* TiSnF8 (Pc): r2SCAN+rVV10 E_exf per unit area 19.5 meV/Å², exfoliation energy without dispersion correction 7.6 meV/Å²
* LiPO3 (lithium metaphosphate) (Pbcm), orbitals: Li O P: r2SCAN+D4 E_exf per unit area 12.9 meV/Å², Li s contribution to the monolayer valence band maximum 0.0 %, O s contribution to the monolayer valence band maximum 0.0 %, proportion of oxygen p states at the top of the valence band of a free-standing single layer 97 %, P s contribution to the monolayer valence band maximum 0.0 %, proportion of phosphorus p states at the top of the valence band of a free-standing single layer 1 %
* Ge(SO4)2 (germanium(IV) sulfate) (P-3): r2SCAN+D4 E_exf per unit area 12.2 meV/Å², exfoliation energy without dispersion correction 1.4 meV/Å²
* BSe (boron monoselenide) (R3m): r2SCAN+rVV10 E_exf per unit area 17.0 meV/Å²
* Cu2ZrBr6 (P-3): optB86b-vdW E_exf per unit area 18.6 meV/Å²
* TiSeCl (P21/m): r2SCAN+rVV10 E_exf per unit area 16.6 meV/Å²
* YBiTeSe2 (R3m): r2SCAN+rVV10 E_exf per unit area 23.8 meV/Å²
* AlTeBr (Pca21), orbitals: Al Br Te: r2SCAN+rVV10 E_exf per unit area 11.7 meV/Å², Al s contribution to the monolayer valence band maximum 0.0 %, proportion of aluminum p states at the top of the valence band of a free-standing single layer 3 %, Br s contribution to the monolayer valence band maximum 0.0 %, proportion of bromine p states at the top of the valence band of a free-standing single layer 32 %, Te s contribution to the monolayer valence band maximum 1 %
* VTcCl6 (C2): r2SCAN+rVV10 E_exf per unit area 14.0 meV/Å²
* Er(OH)2Cl (P21/m): vdW-DF-cx (remark: 4f levels left out) E_exf per unit area 48.0 meV/Å², monolayer ionization potential 7.29 eV, calculated smallest direct bandgap minus fundamental bandgap of an isolated layer 0.00 eV, calculated bulk-to-monolayer band-gap widening -0.39 eV, ΔE_vac across an isolated layer 0.00 eV
* PdICl (P3m1): r2SCAN+rVV10 E_exf per unit area 17.1 meV/Å²
* Co2Mn3S4Br2 (P-4m2): r2SCAN+rVV10 E_exf per unit area 14.8 meV/Å²
* BeHCl (C2221), orbitals: Be Cl H: r2SCAN+rVV10 E_exf per unit area 13.4 meV/Å², Be s contribution to the monolayer valence band maximum 1 %, proportion of beryllium p states at the top of the valence band of a free-standing single layer 3 %, Cl s contribution to the monolayer valence band maximum 0.0 %, proportion of chlorine p states at the top of the valence band of a free-standing single layer 78 %, H s contribution to the monolayer valence band maximum 17 %
* ZrTi2S6 (C2/m): r2SCAN+rVV10 E_exf per unit area 19.9 meV/Å²
* LiPH3Cl (Pc): r2SCAN+rVV10 E_exf per unit area 9.2 meV/Å²
* BiTe2 (C2/m): r2SCAN+rVV10 E_exf per unit area 20.0 meV/Å²